First-principles data

r²SCAN+U run on Na2BiCuF8 (P-1) finished: unit-cell volume (Z = 1) = 157.9 Å³, volume per atom = 13.16 Å³
DFT (r2SCAN) run on CuAl8Si7O28 (P1) finished: unit-cell volume = 470.8 Å³, number of atoms in the cell = 44, volume per atom = 10.70 Å³
DFT (PBEsol) run on Sn3Si (P-4m2) finished: unit-cell volume = 96.43 Å³, number of formula units Z = 1, volume per atom = 24.11 Å³
DFT (PBEsol) run on Rh2CoSb (I4/mmm) finished: unit-cell volume = 113.5 Å³, number of formula units Z = 2
PBE+U run on FeSb2O4 (P4_2/mbc) finished: unit-cell volume (Z = 4) = 469.6 Å³
PET-OMAD-S (machine-learned potential) run on Cs3Ag2Cl3Br2 (I4/mmm) finished: unit-cell volume = 706.6 Å³, number of atoms in the cell = 20
hybrid DFT (HSE06) run on EuPtAl2 (Cmcm) finished: unit-cell volume = 345.9 Å³, number of atoms in the cell = 16
BEEF-vdW run on Pt2GeSi2 (P6_3/mmc) finished: unit-cell volume (Z = 2) = 170.6 Å³
MACE-MPA-0 (machine-learned potential) run on ytterbium(II) chloride (Pnnm) finished: unit-cell volume (6 atoms) = 167.1 Å³
DFT (PBEsol) run on ScGaAlN3 (P3m1) finished: unit-cell volume (6 atoms) = 57.92 Å³, volume per atom = 9.653 Å³
hybrid DFT (HSE06) run on Ba2HfZrO6 (Fm-3m) finished: unit-cell volume = 582.2 Å³, number of atoms in the cell = 40, volume per atom = 14.56 Å³
DFT (r2SCAN) run on BaSrPt (P4/nmm) finished: unit-cell volume = 208.2 Å³, number of formula units Z = 2, volume per atom = 34.70 Å³